Computed values

With r²SCAN, we obtain for rhombohedral Cd2SeTe (space group R3m) a unit cell volume (hexagonal axes) of 383.6 Å³ and a number of formula units Z of 3.
Calculations on chalcopyrite AgAlS2 (space group I-42d) with revPBE+D3 yield a unit cell volume of 328.5 Å³, a number of atoms in the cell of 16 and a volume per atom of 20.53 Å³.
With HSE06+D3, we obtain for ThAl2As2Te2 (space group P-3m1) a unit cell volume of 205.2 Å³ and a number of formula units Z of 1.
Calculations on orthorhombic ordered Mn2FeSi0.5Ge2.5 (space group Immm) with PBEsol yield a unit cell volume of 339.2 Å³ and a number of atoms in the cell of 24.
Calculations on cuprite (Cu2O) with optB88-vdW yield a unit cell volume of 79.59 Å³ and a number of atoms in the cell of 6.
With PBEsol, we obtain for trigonal In4Co6BiAu (space group P3m1) a unit cell volume (12 atoms) of 196.2 Å³ and a volume per atom of 16.35 Å³.
With rSCAN, we obtain for face-centered cubic Ir a unit cell volume of 57.21 Å³, a number of atoms in the cell of 4 and a volume per atom of 14.30 Å³.
With r²SCAN, we obtain for Sr2In3Al (space group Cm) a unit cell volume of 343.3 Å³ and a number of formula units Z of 2.
Calculations on monoclinic CrFe2F7 (space group C2/m) with r2SCAN+U yield a unit cell volume (Z = 4) of 495.6 Å³.
Calculations on CoNiB2 (space group Pmn21) with PET-OMat-S (machine-learned potential) yield a unit cell volume of 63.08 Å³ and a number of atoms in the cell of 8.
Calculations on monoclinic ZrAl2ZnN4 (space group Pc) with r²SCAN yield a unit cell volume (16 atoms) of 190.6 Å³.
With r²SCAN, we obtain for monoclinic Au2Pd2Sc3 (space group C2/m) a unit cell volume (14 atoms) of 253.0 Å³.